First-principles data

Q: What does DFT-HSE06 give for the (100) surface plane of HgCd$_{2}$SeS$_{2}$ (space group #36) (CdS-terminated, with CdS beneath, from the bulk band edges)?
A: The surface electron affinity is 5.02 eV.

Task: estimate the DFT-r2SCAN result for the (010) surface plane of LaV$_{3}$O$_{9}$ (space group #11) (O-terminated, with V beneath, from the bulk band edges).
Answer: surface electron affinity 5.09 eV

Task: estimate the DFT-HSE06 result for the (110) surface plane of Nb$_{2}$Pd$_{3}$S$_{8}$ (space group #55) (Pd-terminated, with S, S and Nb beneath, from the bulk band edges).
Answer: surface electron affinity 4.76 eV

Q: What does DFT-r2SCAN give for the (001) surface plane of La$_{6}$RhGe$_{2}$S$_{14}$ (space group #1) (S-terminated, with S and La beneath, from the bulk band edges)?
A: The surface electron affinity is 4.22 eV.

Q: What does HSE12+SOC give for the (100) surface plane of Fr$_{5}$HF$_{4}$ (space group #87) (9.7 Å thick film)?
A: The surface electron affinity is 0.59 eV.

Task: estimate the MS-PBEl result for the (100) surface plane of SiGe (space group #5) (12.3 Å film with H-terminated surfaces).
Answer: surface electron affinity 3.40 eV

Q: What does DFT-HSE06 give for the (100) surface plane of Mg$_{6}$HfS$_{8}$ (space group #225) (Mg$_{2}$HfS$_{4}$-terminated, with Mg$_{4}$S$_{4}$ beneath, from the bulk band edges)?
A: The surface electron affinity is 2.79 eV.

Task: estimate the r2SCAN+U result for the (10$\bar{2}$) surface plane of AgZnNiF$_{6}$ (space group #15) (F-terminated, with 2 F, F, AgZnNi and 2 F beneath, from the bulk band edges).
Answer: surface electron affinity 6.67 eV